- B2 NiMn (Pm-3m): PET-OMat-S (machine-learned potential) unit-cell volume (2 atoms) 24.71 Å³
- RuRh2Al3 (P-3m1): PET-OMAD-S (machine-learned potential) unit cell volume 78.41 Å³, number of formula units Z 1, volume per atom 13.07 Å³